First-principles data

With HISS, we obtain for Fe8Co4SnGe3 (P-43m) (remark: doubtful) a unit cell volume (16 atoms) of 211.0 Å³.
With HISS, we obtain for rhombohedral hafnium titanium nitride HfTiN2 (R-3m) a cell volume (hexagonal axes) of 124.8 Å³ and a number of formula units Z of 3.
With r²SCAN, we obtain for B1 CdS a unit-cell volume (Z = 4) of 162.7 Å³.
With r²SCAN, we obtain for orthorhombic niobium cobalt germanide Nb16Co15Ge16 (Pmm2) a volume of the conventional unit cell (Z = 1) of 721.9 Å³ and a volume per atom of 15.36 Å³.
Calculations on tetragonal SnHg3SeTe3 (P4/mmm) with LDA yield a unit-cell volume (8 atoms) of 212.0 Å³.
With r²SCAN, we obtain for rhombohedral intermetallic Ba4AgAu2Bi (R-3m) a unit cell volume (hexagonal axes, 24 atoms) of 852.0 Å³.
With PET-OMAD-S (machine-learned potential), we obtain for wurtzite-derived ZnSiN2 a cell volume (Z = 4) of 164.3 Å³.
With rigid-ion Morse (force field), we obtain for orthorhombic magnesium zinc tin oxide MgZnSnO4 (Imma) a conventional cell volume (28 atoms) of 319.7 Å³.
With HSE06, we obtain for rhombohedral sodium thallium oxide NaTlO2 (R-3m) a conventional cell volume (hexagonal axes) of 160.6 Å³ and a number of formula units Z of 3.
Calculations on LiTaN2 (I-42d) with r²SCAN yield a unit cell volume of 209.8 Å³ and a number of atoms in the cell of 16.
Calculations on tetragonal CsSH (I4/m) with r2SCAN+rVV10 yield a conventional cell volume (Z = 8) of 604.6 Å³.
Calculations on Zn2Ge2TeSe (Pm) with MACE-MPA-0 (machine-learned potential) (remark: doubtful: it relaxed to a cell whose proportions differ from the given one's by over 8%) yield a unit cell volume (6 atoms) of 141.1 Å³.
Calculations on orthorhombic cadmium zinc selenide CdZn3Se4 (Amm2) with PBE+D4 yield a conventional cell volume (16 atoms) of 410.6 Å³.
Calculations on monoclinic yttrium scandium aluminum nitride Y2ScAlN4 (C2/m) with PET-OMat-S+D3(BJ) (machine-learned potential) yield a cell volume of 193.6 Å³ and a number of atoms in the cell of 16.
Calculations on triclinic Al7Te8I5 (P1) with r2SCAN+rVV10 yield a unit cell volume (Z = 1) of 690.0 Å³.
Calculations on monoclinic Zn4Be2Te3Se3 (Cm) with PBEsol yield a volume of the unit cell (24 atoms) of 557.0 Å³.